## LaSc2InN (space group P4/mmm, #123)
TM results
remark: doubtful: the cell and its end members may not have kept one structure
formation energy referenced to the Pm-3m phases of Sc3InN and La3InN: 148.7 meV atom⁻¹